Calculated properties

## Ag3TlTiS4 (P-43m)
PET-OMat-S (machine-learned potential) results
unit cell volume (9 atoms): 237.9 Å³

## orthorhombic HfNbV2C4 (Cmmm, No. 65)
r²SCAN results
volume of the conventional unit cell: 168.0 Å³
number of atoms in the cell: 16
volume per atom: 10.50 Å³